Computed values

DFT (LDA) predicts that monoclinic Sb2Se3S (No. 8) (remark: doubtful: it includes the strain energy of another functional's geometry) has a formation energy referenced to the C2/m phases of SbSe2 and SbS2 of -4.663 meV atom⁻¹.